Ge4SSe2Te [Cmmm]
functional: PBEsol
unit-cell volume: 349.6 Å³
number of atoms in the cell: 16
volume per atom: 21.85 Å³

AlSbSe2Te [P3m1]
functional: rev-vdW-DF2
volume of the conventional unit cell: 129.0 Å³
number of formula units Z: 1

Mo2V2Nb [R-3m]
functional: r2SCAN
volume of the conventional unit cell (hexagonal axes): 226.8 Å³
number of atoms in the cell: 15

RbMgAsBr3Cl3 [P1]
functional: r2SCAN
conventional cell volume (9 atoms): 290.5 Å³
volume per atom: 32.28 Å³

Ni12LiO13 [C2/m]
functional: r2SCAN
volume of the unit cell (52 atoms): 463.3 Å³
volume per atom: 8.910 Å³

Ba2Na5Te2 [P4/nmm]
functional: r2SCAN
volume of the unit cell: 1597 Å³
number of atoms in the cell: 36

CoAuO2 [P63/mmc]
functional: MS-PBEl
cell volume (Z = 2): 88.52 Å³

In2AuCuTe4 [I-4]
functional: r2SCAN
volume of the conventional unit cell (Z = 2): 508.6 Å³

Ga3V2Ta4C3 [C2/c]
functional: r2SCAN
unit-cell volume (Z = 4): 642.7 Å³
volume per atom: 13.39 Å³

Sn4Au2Pd [C2/m]
functional: r2SCAN
volume of the unit cell: 322.5 Å³
number of formula units Z: 2

Ge2SeTe [R-3m]
functional: PBEsol
conventional cell volume (hexagonal axes): 282.7 Å³
number of formula units Z: 3

Os2Ti4O [Fd-3m]
functional: r2SCAN
unit cell volume: 1562 Å³
number of atoms in the cell: 112
volume per atom: 13.95 Å³

AlNiO4 [Pmmm]
functional: BEEF-vdW
cell volume (Z = 2): 112.5 Å³

Nb2MoAu [Fm-3m]
functional: MACE-MPA-0 (machine-learned potential)
unit cell volume (16 atoms): 278.3 Å³
volume per atom: 17.39 Å³

CaGeO3 (calcium metagermanate) [C2/c]
functional: r2SCAN
unit cell volume (40 atoms): 536.0 Å³

ReWB2 [I41md]
functional: r2SCAN
volume of the conventional unit cell: 162.7 Å³
number of atoms in the cell: 16

MgCN2 (magnesium carbodiimide) [I-42d]
functional: r2SCAN
unit cell volume: 441.3 Å³
number of formula units Z: 8

Cd4SnSe4Te [R3m]
functional: r2SCAN
unit cell volume (hexagonal axes, 30 atoms): 742.0 Å³
volume per atom: 24.73 Å³

LaAl2Sb [P4/mmm]
functional: HSE12s
cell volume (4 atoms): 95.82 Å³

C18H15N3O [P21]
functional: r2SCAN+rVV10
unit cell volume: 696.3 Å³
number of atoms in the cell: 74

Mo5W4Nb [P4/mmm]
functional: PBEsol
cell volume (10 atoms): 156.4 Å³

Fe8La4Ca3Ba9O30 [P1]
functional: r2SCAN+U
unit cell volume: 826.2 Å³
number of atoms in the cell: 54

RaB2C2 [P4/mbm]
functional: r2SCAN
unit cell volume: 140.1 Å³
number of atoms in the cell: 10
volume per atom: 14.01 Å³

ZrHf3Sr4O12 [P4/m]
functional: MACE-MPA-0+D3(BJ) (machine-learned potential)
cell volume V: 276.3 Å³
number of formula units Z: 1
volume per atom: 13.81 Å³

SnNiZr4 [I422]
functional: r2SCAN+rVV10
unit cell volume: 246.5 Å³
number of formula units Z: 2

K3CeU3Te8 [R-3m]
functional: r2SCAN+rVV10
unit cell volume (hexagonal axes, Z = 3): 1741 Å³

hexagonal close-packed metallic rhodium
functional: PW91
volume of the conventional unit cell (2 atoms): 28.38 Å³

In2GaAs2Sb [Imm2]
functional: PET-MAD-S 1.6 (machine-learned potential)
unit cell volume: 341.7 Å³
number of formula units Z: 2

ZrVNi4Ga2 [P4/mmm]
functional: PET-OMat-S (machine-learned potential)
conventional cell volume: 105.5 Å³
number of atoms in the cell: 8
volume per atom: 13.18 Å³

Al2Ga2PSb2As [Pmm2]
functional: WC
unit-cell volume: 200.7 Å³
number of atoms in the cell: 8
volume per atom: 25.09 Å³

TiMg [P4/nmm]
functional: r2SCAN
volume of the conventional unit cell: 77.83 Å³
number of formula units Z: 2

FeLiP [P4/nmm]
functional: r2SCAN
cell volume V (6 atoms): 83.88 Å³
volume per atom: 13.98 Å³